DFT results

| Crystal | Space group | Method | Remark | Formation energy referenced to the Immm phases of Sr3Cu2O5 and Sr3Zn2O5 [meV per atom] |
|---|---|---|---|---|
| Cu1 O5 Sr3 Zn1 | Imm2 | r2SCAN meta-GGA | doubtful: the cell and its end members may not have kept one structure | -9.328 |